Simulation summary

## BaCoO2 (C2)
DFT-r2SCAN results
net spin moment: 0.00 μB per atom